Simulation summary

monoclinic As$_2$Ga$_5$In$_2$Sb$_5$ (Cm, #8) was studied in PBE+D4, where its volume of the unit cell equals 804.8 Å³ and its number of atoms in the cell equals 28.
Within r2SCAN meta-GGA, Cu6MgAl (Fm-3m) is found to have a unit cell volume of 398.3 Å³, a number of atoms in the cell of 32 and a volume per atom of 12.45 Å³.
Within DFT (PBEsol), paraelectric LiNbO$_3$ (R-3c, #167) is found to have a cell volume V (hexagonal axes) of 317.3 Å³, a number of atoms in the cell of 30 and a volume per atom of 10.58 Å³.
NaLiCuAs (Ama2) was studied in DFT (PBEsol), where its volume of the unit cell equals 292.7 Å³, its number of formula units Z equals 4 and its volume per atom equals 18.29 Å³.
Within r2SCAN+rVV10, tetragonal AgAlTe$_2$ (P4$_1$2$_1$2, #92) is found to have a conventional cell volume (Z = 4) of 506.6 Å³.
Within r2SCAN+rVV10, hexagonal C$_2$NTa$_4$ (P6$_3$/mmc, #194) is found to have a unit cell volume of 170.9 Å³, a number of atoms in the cell of 14 and a volume per atom of 12.21 Å³.
tetragonal HfO$_6$Sr$_2$Ti (P4/mmm, #123) was studied in DFT (PBE), where its unit cell volume equals 132.4 Å³ and its number of formula units Z equals 1.
Within r2SCAN meta-GGA, orthorhombic AuRhZr$_2$ (Amm2, #38) is found to have a cell volume V of 154.2 Å³ and a number of atoms in the cell of 8.
CsGdS2 (P63/mmc) was studied in SOGGA, where its unit-cell volume (8 atoms) equals 225.6 Å³.
Within DFT (PBE), orthorhombic HfNbSi$_4$Ti$_2$ (Pmmm, #47) is found to have a unit-cell volume of 126.0 Å³ and a number of atoms in the cell of 8.
Within r2SCAN meta-GGA, Pd5Ag4 (I4/mmm) is found to have a cell volume V of 285.4 Å³, a number of atoms in the cell of 18 and a volume per atom of 15.86 Å³.
Within DFT (PBEsol), monoclinic Al$_4$W (Cm, #8) is found to have a unit-cell volume of 475.2 Å³, a number of formula units Z of 6 and a volume per atom of 15.84 Å³.
tetragonal Ag$_4$CaGa$_2$ (P4$_2$/mnm, #136) was studied in r2SCAN meta-GGA, where its cell volume equals 271.0 Å³ and its number of formula units Z equals 2.
monoclinic C$_7$H$_5$FO$_2$ (P2$_1$/c, #14) was studied in r2SCAN+rVV10, where its volume of the unit cell (60 atoms) equals 588.6 Å³ and its volume per atom equals 9.810 Å³.
tetragonal IrPtZr$_4$ (P4/mcc, #124) was studied in DFT (PBEsol), where its unit-cell volume (12 atoms) equals 235.8 Å³ and its volume per atom equals 19.65 Å³.
orthorhombic Al$_2$Co$_2$IrMn$_2$Ni (Imma, #74) was studied in DFT (PBEsol), where its unit cell volume (Z = 4) equals 383.5 Å³.